Calculated properties

Ge₂V₂Te₅ (space group P3̄m1, trigonal)
functional: PBEsol
unit-cell volume: 223.1 Å³
number of formula units Z: 1

UFe₂P₂ (space group I4/mmm, tetragonal)
functional: PBE
cell volume V (10 atoms): 135.8 Å³

LaAuCu₄ (space group F4̄3m, cubic)
functional: r2SCAN
cell volume V (24 atoms): 379.4 Å³

HgI₃ (space group C2, monoclinic)
functional: r2SCAN
cell volume V: 721.6 Å³
number of atoms in the cell: 16

RbGeI₂Br (space group Cm, monoclinic)
functional: r2SCAN+rVV10
conventional cell volume (10 atoms): 386.4 Å³

BaPb₂ (space group P3̄m1, trigonal)
functional: PET-OMAD-S (machine-learned potential)
conventional cell volume (Z = 1): 109.4 Å³

ErRhBe (space group Pnma)
functional: PBE
unit-cell volume: 197.8 Å³
number of formula units Z: 4

rutile TiO₂
functional: PW91
cell volume (Z = 2): 63.81 Å³
volume per atom: 10.64 Å³

Cu2AuAl (space group P4/mmm)
functional: SOGGA
unit-cell volume (Z = 1): 53.53 Å³

Al₂B₄AsP₃Sb₂ (space group Cm, monoclinic)
functional: r2SCAN
unit cell volume (24 atoms): 412.0 Å³

VO2F (space group P1)
functional: r2SCAN
cell volume V (Z = 6): 290.6 Å³

Li₈Hg₃S₆ (space group C2, monoclinic)
functional: r2SCAN+rVV10
volume of the conventional unit cell: 622.9 Å³
number of formula units Z: 2

InTe (space group R3m, rhombohedral)
functional: vdW-DF2
cell volume V (hexagonal axes): 496.0 Å³
number of atoms in the cell: 12

WC-type ZrS (space group P6̄m2, hexagonal)
functional: PET-OMat-S (machine-learned potential)
cell volume: 35.87 Å³
number of atoms in the cell: 2
volume per atom: 17.94 Å³

Tl₂Cu₂SnS₄ (space group Ibam, orthorhombic)
functional: BLYP
unit cell volume (Z = 4): 940.7 Å³

Er₂FeSi₂ (space group C2/m, monoclinic)
functional: r2SCAN
conventional cell volume: 374.2 Å³
number of atoms in the cell: 20
volume per atom: 18.71 Å³

Cu₃AsSe₄ (space group P4̄3m, cubic)
functional: PET-OMAD-S (machine-learned potential)
unit-cell volume: 167.8 Å³
number of formula units Z: 1

RbH₂I (space group Pmmn, orthorhombic)
functional: r2SCAN+D3(BJ)
unit cell volume: 217.9 Å³
number of atoms in the cell: 8

YTaN₂O (space group Ima2, orthorhombic)
functional: PBEsol
unit-cell volume: 244.7 Å³
number of atoms in the cell: 20

NbPdGa (space group P6₃/mmc, hexagonal)
functional: SevenNet-0 (machine-learned potential)
cell volume V (Z = 2): 95.80 Å³
volume per atom: 15.97 Å³

Na₂SrGeS₄ (space group R3c, rhombohedral)
functional: PBE
volume of the unit cell (hexagonal axes, 144 atoms): 3469 Å³

Ir₃Rh (space group Pm3̄m, cubic)
functional: r2SCAN
unit cell volume (Z = 1): 56.59 Å³

CoAg₂Cu₂Al₅ (space group Cm, monoclinic)
functional: HSE06
unit cell volume: 299.7 Å³
number of atoms in the cell: 20
volume per atom: 14.99 Å³

NbCu₂Al₃ (space group P4/mmm, tetragonal)
functional: r2SCAN+SOC
unit-cell volume (Z = 1): 84.73 Å³